compound & symmetry & method & result \\
\hline
CCsO & I4/mmm, #139 & MACE-MPA-0 (machine-learned potential) & unit cell volume 264.7 Å³; number of atoms in the cell 12 \\
Ni-In compound Ni2In3 & P-3m1, #164 & PBE & unit cell volume 92.11 Å³; number of atoms in the cell 5 \\
BaAgBr6 (barium silver bromide) & C2/m, #12 & PBEsol & unit cell volume (Z = 2) 486.5 Å³ \\
SrHfO3 (strontium hafnium oxide) & Imma, #74 & PET-MAD-S 1.6 (machine-learned potential) & unit cell volume 273.3 Å³; number of formula units Z 4; volume per atom 13.66 Å³ \\
Sr2YTe3 (strontium yttrium telluride) & C2/m, #12 & r²SCAN+rVV10 & unit cell volume (Z = 4) 806.9 Å³; volume per atom 33.62 Å³ \\
rhombohedral GeTe & - & r²SCAN+rVV10 & unit cell volume (hexagonal axes) 163.5 Å³; number of atoms in the cell 6; volume per atom 27.24 Å³ \\
Cr3Si & Fm-3m & PBEsol & unit cell volume (16 atoms) 179.7 Å³ \\
Ag-Al compound Ag2Al & Cmcm, #63 & HSE06 & unit cell volume (Z = 4) 200.9 Å³ \\
Rh-Pd-Zn compound RhPdZn2 & Fm-3m, #225 & r2SCAN & unit cell volume 216.5 Å³; number of atoms in the cell 16 \\
Pb3S3Se2Sn2 & R3m, #160 & revPBE0+SOC & unit cell volume (hexagonal axes) 843.6 Å³; number of formula units Z 3 \\
Y6NiSb2 & P-62m & r²SCAN+rVV10 & unit cell volume (Z = 1) 241.0 Å³; volume per atom 26.78 Å³ \\
TlGaTe2 (thallium gallium telluride) & I4/mcm, #140 & r2SCAN & unit cell volume (16 atoms) 508.1 Å³; volume per atom 31.76 Å³ \\